formula	symmetry	method	result
HfTiGe	I4/mmm	PBEsol+DMFT	electronic specific-heat coefficient γ 8.316 mJ/(mol K²)
ScNb2B4	Immm	DFT-r2SCAN	energy above the convex hull 11 meV per atom; atomisation energy per atom 6.82 eV/atom; electronic DOS g(EF) 0.23 per eV per atom; bare Sommerfeld coefficient 3.78 mJ/(mol K²); volumetric mass density 6.05 g/cm^3
Sr2CePaP4	P2/m	r2SCAN+rVV10	energy above the convex hull 11 meV per atom; atomisation energy per atom 5.17 eV/atom; electronic DOS g(EF) 0.41 per eV per atom; bare Sommerfeld coefficient 7.68 mJ/(mol K²); volumetric mass density 5.27 g/cm^3; E_form (SOC) -1.516 eV/atom
Ag6Pb3ZnFe2S12	I-4	r2SCAN, harmonic	upper-to-lower edge frequency ratio of the lowest phonon band gap (r2SCAN, 1 if no gap) 1.14; zero-point energy (r2SCAN) 29.5 meV per atom; r2SCAN vibrational entropy at 298 K 946 J/(mol K)
double perovskite Ba2ScTaO6	Fm-3m	DFT-r2SCAN	entropy of lattice vibrations at 50 K 17 J/(mol K); entropy of lattice vibrations at 100 K 65 J/(mol K); entropy of lattice vibrations at 200 K 159 J/(mol K); entropy of lattice vibrations at 298 K 234 J/(mol K); entropy of lattice vibrations at 600 K 390 J/(mol K); entropy of lattice vibrations at 1000 K 512 J/(mol K)
Y3HfRu4	R-3m	DFT-r2SCAN	energy above the convex hull 40 meV per atom; atomisation energy per atom 5.91 eV/atom; electronic DOS g(EF) 0.54 per eV per atom; bare Sommerfeld coefficient 10.16 mJ/(mol K²); volumetric mass density 9.42 g/cm^3; E_form (SOC) -0.425 eV/atom
CePtIn	P-62m	DFT-r2SCAN	Cv (T = 50 K) 40.8 J/(mol K); Cv (T = 100 K) 62.7 J/(mol K); Cv (T = 200 K) 71.4 J/(mol K); Cv (T = 298 K) 73.2 J/(mol K); Cv (T = 600 K) 74.4 J/(mol K); Cv (T = 1000 K) 74.7 J/(mol K)
YPd2Ag3	P6/mmm	DFT-r2SCAN	energy above the convex hull 130 meV per atom; atomisation energy per atom 3.84 eV/atom; electronic DOS g(EF) 0.36 per eV per atom; bare Sommerfeld coefficient 5.04 mJ/(mol K²); volumetric mass density 9.07 g/cm^3
SrCuScTe2Se	Cmcm	r2SCAN+rVV10	entropy of lattice vibrations at 50 K 34.2 J/(mol K); entropy of lattice vibrations at 100 K 97.2 J/(mol K); entropy of lattice vibrations at 200 K 186.6 J/(mol K); entropy of lattice vibrations at 298 K 243.6 J/(mol K); entropy of lattice vibrations at 600 K 346.2 J/(mol K); entropy of lattice vibrations at 1000 K 422.4 J/(mol K)
Sr3YSe4	Cmmm	r2SCAN+rVV10	energy above the convex hull 33 meV per atom; atomisation energy per atom 4.89 eV/atom; electronic DOS g(EF) 0.26 per eV per atom; bare Sommerfeld coefficient 4.80 mJ/(mol K²); volumetric mass density 4.92 g/cm^3
La6CuSb2	P-62m	r2SCAN+rVV10	energy above the convex hull 37 meV per atom; atomisation energy per atom 4.63 eV/atom; electronic DOS g(EF) 0.79 per eV per atom; bare Sommerfeld coefficient 16.65 mJ/(mol K²); volumetric mass density 6.68 g/cm^3; E_form (SOC) -0.728 eV/atom
CsCl-type YTl	Pm-3m	DFT-r2SCAN	energy above the convex hull 30 meV per atom; atomisation energy per atom 3.56 eV/atom; electronic DOS g(EF) 0.69 per eV per atom; bare Sommerfeld coefficient 3.26 mJ/(mol K²); volumetric mass density 9.00 g/cm^3; E_form (SOC) -0.518 eV/atom